Calculations on ordered BaSe0.5S0.5 (space group R-3m) with r²SCAN+rVV10 yield a constant-volume heat capacity at 50 K of 23.4 J/(mol K), a constant-volume heat capacity at 100 K of 39.2 J/(mol K), a constant-volume heat capacity at 200 K of 46.8 J/(mol K), a constant-volume heat capacity at 298 K of 48.4 J/(mol K), a constant-volume heat capacity at 600 K of 49.6 J/(mol K) and a constant-volume heat capacity at 1000 K of 49.8 J/(mol K).
With r²SCAN+rVV10, we obtain for Rb2KCu2Br7 (space group I4/mmm) an energy above the convex hull of 20 meV atom⁻¹, an E_coh per atom of 2.97 eV per atom, a DOS(E_F) of 0.21 per eV per atom, an unenhanced Sommerfeld coefficient γ of 5.9 mJ/(mol K²) and a D_calc of 4.31 g/cm3.
With r²SCAN+rVV10, we obtain for amorphous Si61Y39 oxynitride with 29% N (remark: a learned potential made the glass) a vibrational entropy S_vib at room temperature of 1.89 k_B per atom and a zero point energy E_ZP of 89.9 meV atom⁻¹.
Calculations on O4RuTi (space group Cmmm) with r²SCAN yield an energy above the convex hull of 62 meV atom⁻¹, an E_coh per atom of 5.92 eV per atom, a DOS(E_F) of 0.10 per eV per atom, an unenhanced Sommerfeld coefficient γ of 1.44 mJ/(mol K²) and a D_calc of 5.59 g/cm3.
Measurements on NbS2 (2H, P63/mmc) find a Sommerfeld coefficient of 18 mJ/(mol K²) (approximate value). With PBEsol+DMFT, we obtain for 1T-niobium disulfide (NbS2) a γ_el of 5.187 mJ/(mol K²).
Calculations on Nb3B4 (space group Immm) with r²SCAN yield a lattice vibrational entropy at 50 K of 2.1 J/(mol K), a lattice vibrational entropy at 100 K of 15.4 J/(mol K), a lattice vibrational entropy at 200 K of 57.4 J/(mol K), a lattice vibrational entropy at 298 K of 99.4 J/(mol K), a lattice vibrational entropy at 600 K of 198.8 J/(mol K) and a lattice vibrational entropy at 1000 K of 282.1 J/(mol K).
Calculations on AlB4Lu (space group Pbam) with r²SCAN yield an energy above the convex hull of 0.0 meV atom⁻¹, an E_coh per atom of 5.99 eV per atom, a DOS(E_F) of 0.12 per eV per atom, an unenhanced Sommerfeld coefficient γ of 1.74 mJ/(mol K²) and a D_calc of 6.95 g/cm3.
With r²SCAN, we obtain for BiFe4Sb12 (space group Im-3) an energy above the convex hull of 100 meV atom⁻¹, an E_coh per atom of 2.93 eV per atom, a DOS(E_F) of 0.29 per eV per atom, an unenhanced Sommerfeld coefficient γ of 11.7 mJ/(mol K²), a D_calc of 7.85 g/cm3 and a formation energy per atom including spin-orbit coupling of 0.092 eV per atom.
Calculations on Ba3Sr2InAl5 (space group P-6m2) with r²SCAN yield an energy above the convex hull of 30 meV atom⁻¹, an E_coh per atom of 3.06 eV per atom, a DOS(E_F) of 0.60 per eV per atom, an unenhanced Sommerfeld coefficient γ of 15.6 mJ/(mol K²) and a D_calc of 3.95 g/cm3.
With r²SCAN, we obtain for Y3Zn2Ga4 (space group C2/m) an energy above the convex hull of 24 meV atom⁻¹, an E_coh per atom of 3.65 eV per atom, a DOS(E_F) of 0.46 per eV per atom, an unenhanced Sommerfeld coefficient γ of 9.81 mJ/(mol K²) and a D_calc of 6.17 g/cm3.
When BiF3 (phase not stated) is measured, the standard entropy is 123 J/(mol K) (298 K). Calculations on BiF3 (space group Pnma) with r²SCAN yield a lattice vibrational entropy at 50 K of 12.8 J/(mol K), a lattice vibrational entropy at 100 K of 39.6 J/(mol K), a lattice vibrational entropy at 200 K of 87.6 J/(mol K), a lattice vibrational entropy at 298 K of 122.0 J/(mol K), a lattice vibrational entropy at 600 K of 188.0 J/(mol K) and a lattice vibrational entropy at 1000 K of 238.4 J/(mol K).
Calculations on AuNiPd2Sn4 (space group P-3m1) with PBEsol+DMFT yield a γ_el of 7.616 mJ/(mol K²).
Calculations on AlF6Sr (space group R-3m) with r²SCAN yield an energy above the convex hull of 94 meV atom⁻¹, an E_coh per atom of 4.79 eV per atom, a DOS(E_F) of 0.49 per eV per atom, an unenhanced Sommerfeld coefficient γ of 9.20 mJ/(mol K²) and a D_calc of 3.94 g/cm3.
Calculations on ScZn2 (space group P-62m) with r²SCAN yield an energy above the convex hull of 19 meV atom⁻¹, an E_coh per atom of 2.71 eV per atom, a DOS(E_F) of 0.40 per eV per atom, an unenhanced Sommerfeld coefficient γ of 2.85 mJ/(mol K²) and a D_calc of 5.73 g/cm3.
Calculations on AuTe2Y (space group Amm2) with r²SCAN+rVV10 yield an energy above the convex hull of 43 meV atom⁻¹, an E_coh per atom of 4.32 eV per atom, a DOS(E_F) of 0.18 per eV per atom, an unenhanced Sommerfeld coefficient γ of 1.64 mJ/(mol K²), a D_calc of 8.33 g/cm3 and a formation energy per atom including spin-orbit coupling of -1.020 eV per atom.
Calculations on Mg3ZnIn3 (space group Cmmm) with r²SCAN yield an energy above the convex hull of 59 meV atom⁻¹, an E_coh per atom of 2.05 eV per atom, a DOS(E_F) of 0.38 per eV per atom, an unenhanced Sommerfeld coefficient γ of 6.23 mJ/(mol K²) and a D_calc of 5.16 g/cm3.
Calculations on CoInNi2Sb (space group P-6m2) (uniaxial strain ∥ [1-100]: -1.5%) with PBEsol+DMFT yield a γ_el of 17.305 mJ/(mol K²).
Calculations on LiHoP4O12 (lithium holmium tetraphosphate) (space group C2/c) with r²SCAN yield a lattice vibrational entropy at 50 K of 18 J/(mol K), a lattice vibrational entropy at 100 K of 68 J/(mol K), a lattice vibrational entropy at 200 K of 176 J/(mol K), a lattice vibrational entropy at 298 K of 275 J/(mol K), a lattice vibrational entropy at 600 K of 508 J/(mol K) and a lattice vibrational entropy at 1000 K of 715 J/(mol K).
With r²SCAN+rVV10, we obtain for AsKZn (space group P6_3/mmc) a constant-volume heat capacity at 50 K of 29.4 J/(mol K), a constant-volume heat capacity at 100 K of 54.0 J/(mol K), a constant-volume heat capacity at 200 K of 68.1 J/(mol K), a constant-volume heat capacity at 298 K of 71.7 J/(mol K), a constant-volume heat capacity at 600 K of 74.1 J/(mol K) and a constant-volume heat capacity at 1000 K of 74.4 J/(mol K).
Calculations on Ag6Ba4F19 (space group I23) with r²SCAN yield an energy above the convex hull of 31 meV atom⁻¹, an E_coh per atom of 3.93 eV per atom, a DOS(E_F) of 0.23 per eV per atom, an unenhanced Sommerfeld coefficient γ of 16.0 mJ/(mol K²) and a D_calc of 5.63 g/cm3.
With r²SCAN, we obtain for As2BiMnO8 (space group Imm2) an energy above the convex hull of 169 meV atom⁻¹, an E_coh per atom of 4.20 eV per atom, a DOS(E_F) of 0.25 per eV per atom, an unenhanced Sommerfeld coefficient γ of 7.0 mJ/(mol K²), a D_calc of 5.92 g/cm3 and a formation energy per atom including spin-orbit coupling of -1.322 eV per atom.
Calculations on RuTa2V2W (space group P4mm) with PBEsol+DMFT yield a γ_el of 8.310 mJ/(mol K²).
Calculations on Ag3BS4 (space group Pmn2_1) with r²SCAN yield an energy above the convex hull of 96 meV atom⁻¹, an E_coh per atom of 3.48 eV per atom, a DOS(E_F) of 0.69 per eV per atom, an unenhanced Sommerfeld coefficient γ of 13.04 mJ/(mol K²) and a D_calc of 5.01 g/cm3.
With r²SCAN+rVV10, we obtain for Ba6FS5 (space group C2/m) an energy above the convex hull of 53 meV atom⁻¹, an E_coh per atom of 4.98 eV per atom, a DOS(E_F) of 0.23 per eV per atom, an unenhanced Sommerfeld coefficient γ of 6.4 mJ/(mol K²) and a D_calc of 4.51 g/cm3.